When TiCo2Ge in Fm-3m (on the lattice of TiCo2Si) is calculated with PBEsol+DMFT, the highest long-lived on-site d-electron moment in the paramagnetic (PM) phase is 0.442 Bohr magnetons, the largest instantaneous d-shell magnetic moment is 1.414 Bohr magnetons and the quasiparticle mass renormalisation is 1.776. When CuInSSe in Cc is calculated with r2SCAN meta-GGA, the ΔE(VB1–VB2) is 0.00 eV. When CsErS2 in R-3m (-2.4% equibiaxial strain in (0001)) is calculated with HSE06 hybrid DFT (remark: doubtful: the run may have ended in a false, metastable or unconverged electronic or spin state), the maximum spin magnetic moment on a single atom is 2.932 Bohr magnetons. When Hf2WIn in P4/mmm is calculated with r2SCAN meta-GGA, the Hf 5d projected DOS at the Fermi level (states/eV per Hf atom) is 0.46, the W 5d projected DOS at the Fermi level (states/eV per W atom) is 0.59, the In 5s projected DOS at the Fermi level (states/eV per In atom) is 0.007 and the In 5p projected DOS at the Fermi level (states/eV per In atom) is 0.24. We ran r²SCAN+U on K2NaCrF6 in Fm-3m (remark: the magnetic order is undecided) and found that its net magnetic moment μ is 0.30 μB/atom. We ran r²SCAN+D4 on C12H11BNF3 in P1 and found that its ρ is 1.39 g cm⁻³ and its energy relative to competing phases is 439 meV atom⁻¹. When TaNbNiPd in P4mm is calculated with r2SCAN meta-GGA, the plasma frequency is 4.45 eV, the root mean square (RMS) electron velocity on the Fermi surface is 4.72 ×10⁵ m/s, the ρ·λ is 12.3 ×10⁻¹⁶ Ω m², the minimum plasma frequency is 3.77 eV, the highest plasma frequency ωp in any direction is 4.76 eV and the resistivity–mean free path product along the best axis is 10.7 ×10⁻¹⁶ Ω m². When GeTiZr in I4/mmm is calculated with SevenNet-l3i5 (machine-learned potential), the lowest zone-center optical phonon frequency (negative if imaginary) is 97.56 cm-1. When C4Hf3V in Pm-3m is calculated with r2SCAN meta-GGA, the volume per atom is 11.7 Å3/atom. When PtSeTe on Mo0.25W0.75Te2 is calculated with r²SCAN+rVV10, the interlayer binding energy is 15.74 meV/Å², the interlayer distance is 3.848 Å and the interface dipole is 0.086 eV. We ran r²SCAN with HSE06 band edges on Nd replacing Cd (NdCd) in CdCu2GeS3Se in Cm (in the growth limit that most favours this defect) and found that its formation energy in the +1 charge state with the Fermi level at the valence band maximum is 0.81 eV, its formation energy in the 0 charge state with the Fermi level at the valence band maximum is 2.20 eV and its formation energy in the -1 charge state with the Fermi level at the valence band maximum is 3.81 eV. We ran r2SCAN meta-GGA on Ru2TaY in Fm-3m and found that its Ta–Ru nearest-neighbor distance is 2.82 Å and its Y–Ru nearest-neighbor distance is 2.82 Å. We ran r²SCAN with spin–orbit coupling on AgCdO4V in Pnma and found that its valence-band spin splitting is 0.00 meV, its k-linear spin-splitting coefficient of the valence band is 0.00 eV Å, its energy separation of the spin-split conduction bands is 0.00 meV and its conduction band spin splitting parameter αc is 0.00 eV Å. We ran r²SCAN+U on AlF5Ni in Immm and found that its a-axis electron effective mass is 18 m_e. We ran r²SCAN with HSE06 band edges on the Ag vacancy (VAg) in Ag2S4SiSr in I222 (in the growth limit that most favours this defect) (remark: Its formation energy is below zero at every Fermi level, so either the crystal takes up this defect in bulk, or a competing phase that would limit it isn't listed) and found that its formation energy in the 0 charge state with the Fermi level at the valence band maximum is -0.11 eV and its formation energy in the -1 charge state with the Fermi level at the valence band maximum is -0.07 eV. When OZr6 in P-31m is calculated with r2SCAN meta-GGA, the ⟨q_Bader⟩(Zr) is 0.25 e and the ⟨q_Bader⟩(O) is -1.50 e.